Calculated properties

crystal  method  remark  calculated band gap E_g of the bottom layer [eV]  calculated band gap E_g of the top layer [eV]
bilayer with PtTe2 on top of BiI3  HSE06 with r2SCAN's spin-orbit shift  unreliable, as it has next to no gap  2.16  0.646